First-principles data

Compound, Space group, System, Functional, Result
AgZnAsO4, "I-4, No. 82", p-type transport, HSE06 + spin-orbit coupling, peak relaxation-time-normalized power factor at room temperature 27 ×10¹⁰ W/(m K² s); peak relaxation-time-normalized power factor at 600 K 46 ×10¹⁰ W/(m K² s); peak relaxation-time-normalized power factor at 900 K 51 ×10¹⁰ W/(m K² s)
Sc3In4Si2, "P-62m, No. 189", -, HSE, heat of formation -0.3 eV atom⁻¹
Ti4Fe, "I4/mmm, No. 139", -, r²SCAN, mean imaginary part of the interband dielectric function from 800 to 2500 nm 42
IrNi, Pmmn, -, BEEF-vdW, lowest zone-center optical phonon frequency (negative if imaginary) 128.4 cm-1